DFT results

We ran r2SCAN+U on LiCeF₄ in I4₁/a, tetragonal and found that its average volume of lithium atoms by Bader partitioning is 3.1 Å³, its average volume of cerium atoms by Bader partitioning is 16.8 Å³ and its average volume of fluorine atoms by Bader partitioning is 15.2 Å³.
We ran GGA-PBEsol on Ti₂V₃Si₄ in P2₁/c, monoclinic and found that its Debye temperature (elastic) is 682.7 K.
When CuAg₂Zn₄ in P1, triclinic is calculated with r2SCAN meta-GGA, the formation energy per atom is -0.03 eV atom⁻¹.
When Ag₂Cu₃ in R3̄m, rhombohedral is calculated with r2SCAN+rVV10, the formation energy per atom is 0.12 eV atom⁻¹.